With r2SCAN+rVV10, we obtain for Sn2SbTe (space group I41/amd) a bulk modulus B of 53 GPa.

Calculations on In2Ge2O7 (space group C2/m) (at 12 GPa) with DFT-r2SCAN yield a lowest q = 0 optical phonon frequency ν_opt (minus sign if imaginary) of -100.3 1/cm, an average high-frequency dielectric constant of 3.529 and a directionally averaged long-wavelength refractive index of 1.878.

Calculations on Cs2ZnPo2 (space group Ibam) with r2SCAN+SOC yield a spin splitting of the valence band of 0.00 meV, a VB spin-splitting coefficient α of 0.00 eV Å, a magnitude of the conduction-band spin splitting of 0.00 meV and a conduction-band spin-splitting coefficient α of 0.00 eV Å.

Calculations on Zr4ON (space group C2/c) with DFT-r2SCAN yield a zz component of the O electric-field-gradient tensor in its principal axis system of 0.84 ×10²¹ V/m², an O-site field-gradient asymmetry parameter of 0.57, a size of the O NMR quadrupolar coupling CQ of 0.519 MHz, a maximum oxygen nuclear quadrupole resonance (NQR) frequency of 0.148 MHz, a zz component of the N electric-field-gradient tensor in its principal axis system of -0.91 ×10²¹ V/m² and a N-site field-gradient asymmetry parameter of 0.40.

Calculations on Y8CoAg2 (space group Cm) with DFT-r2SCAN yield a 4d-projected local density of states at the Fermi level per eV per yttrium atom of 0.82, a 3d-projected local density of states at the Fermi level per eV per cobalt atom of 0.45 and a 4d-projected local density of states at the Fermi level per eV per silver atom of 0.059.

Calculations on Ca3PbI8 (space group R-3m) with r2SCAN+rVV10 yield an energy above the convex hull of 2 meV/atom, a cohesive energy (E_coh) of 3.35 eV per atom, a D_calc of 4.52 g/cm³ and a DFT+SOC formation energy of -1.531 eV per atom.

With r2SCAN+rVV10 with HSE06 band edges, we obtain for a sulfur-on-arsenic substitution in Sr4As2O (space group I4/mmm) a (0/+1) defect level below the bottom of the conduction band of 0.01 eV.

With DFT-HSE06, we obtain for a manganese-on-zinc substitution in ZnInGaO4 (space group R3m) a ZPL energy for hole capture by the 0 charge state of 2.10 eV, a dFC (hole capture, initial charge state 0) of 1.41 eV, a mean phonon energy ħω for hole capture at q = 0 of 54 meV, a lower limit on the Huang–Rhys factor for hole capture by a center of charge 0 of 26.0 and a ΔEb (classical, nonradiative hole capture, q = 0) of 0.09 eV.

With DFT-r2SCAN, we obtain for the (0 1 0) surface plane of ordered Ga0.4Al0.6N (space group C2/m) (film thickness 8.2 Å) a surface energy per unit area of 1.33 J/m².

Calculations on K4PtP2S8 (space group P-1) with DFT-r2SCAN (remark: doubtful) yield an electron effective mass m* of 1.68 mₑ.

Calculations on NiZnAsBr (space group P3m1) with r2SCAN+rVV10 yield a V/N of 18.5 Å^3/atom.

Calculations on FeC4O4 (space group Ibam) with r2SCAN+rVV10 yield a lattice parameter a of 6.614 angstrom, a b-axis length of 13.61 angstrom, a c-axis length of 5.425 angstrom, a D_calc of 2.284 g/cm³, a ⟨dNN⟩ of 1.223 angstrom and a smallest first-neighbour distance of oxygen of 1.151 angstrom.

With B1WC, we obtain for Ag2CuNbTe4 (space group P-42m) a theoretical direct gap Eg,dir of 2.175 eV.

With DFT-HSE06, we obtain for Ca2FeN2 (space group C2/m) a theoretical band gap Eg of 1.42 eV.

With r2SCAN+rVV10 with HSE06 band edges, we obtain for a nitrogen-on-phosphorus substitution in CdSbP (space group C2) (in the growth environment that most promotes this defect) a formation energy in the 0 charge state with the Fermi level at the valence band maximum of 2.10 eV, a formation energy in the -1 charge state with the Fermi level at the valence band maximum of 3.31 eV and a formation energy in the -2 charge state with the Fermi level at the valence band maximum of 4.27 eV.

With DFT-r2SCAN, we obtain for chalcopyrite CdSnAs2 (space group I-42d) (biaxial ε∥ = -1.5%, (100) plane) (remark: without LO-TO splitting) a highest Γ-point phonon frequency of 230 1/cm.

Calculations on a magnesium-on-calcium substitution in CaP2O6 (space group Cc) (Wyckoff 4a (-0.0, 0.43, 0.51), at the chemical potential limit that most favors the defect) with r2SCAN with HSE06 band edges yield a formation energy (EF = Eg/2) of 0.81 eV.

With MN15-L, we obtain for In2GaAlAs3P (space group Cm) (+2% biaxial strain in the (001) plane, other dimensions held) a theoretical band gap Eg of 1.11 eV.

Calculations on the (1 0 0) surface plane of Sc5Ga2Sb (space group Cmcm) with r2SCAN+rVV10 yield a surface energy per unit area of 1.44 J/m².

With DFT-r2SCAN, we obtain for Rb2Li14Pb3O14 (space group Immm) a Rb 4p electron count per atom (filled states) of 5.9, a DOS-weighted average of E − E_VBM over occupied Rb 4p states of -9.85 eV, a Pb 6s electron count per atom (filled states) of 1.0, a DOS-weighted average of E − E_VBM over occupied Pb 6s states of -6.37 eV, a Pb 6p electron count per atom (filled states) of 1.0 and a DOS-weighted average of E − E_VBM over occupied Pb 6p states of -2.79 eV.

With DFT-r2SCAN, we obtain for Hf2Pt2GaSb (space group I-42d) an electron density-of-states effective mass of 0.98 mₑ, a Nc at 300 K of 2.4e+19 cm⁻³, an E_CB2 − E_CB1 of 0.00 eV, an effective mass of a hole (m*h) of 0.74 mₑ, a hole DOS mass mdh of 3.0 mₑ and a Nv at 300 K of 1.3e+20 cm⁻³.

With r2SCAN+rVV10, we obtain for Li2AgSb (space group F-43m) a D_calc of 5.67 g/cm³, an energy relative to competing phases of 2 meV/atom and a cohesive energy (E_coh) of 2.79 eV per atom.

Calculations on a titanium vacancy in PbTiO3 (space group C2/c) (Wyck. 4e, frac. coords 0 0.7 0.25, defect's lowest-energy growth limit) with r2SCAN with HSE06 band edges yield a formation energy in the +1 charge state with the Fermi level at the valence band maximum of 2.93 eV, a formation energy in the 0 charge state with the Fermi level at the valence band maximum of 3.60 eV, a formation energy in the -1 charge state with the Fermi level at the valence band maximum of 4.93 eV, a formation energy in the -2 charge state with the Fermi level at the valence band maximum of 6.36 eV and a formation energy in the -4 charge state with the Fermi level at the valence band maximum of 9.27 eV.

With DFT-PBEsol, we obtain for ordered Ga0.2Al0.8P (space group Imm2) an ε(0) of 10.9.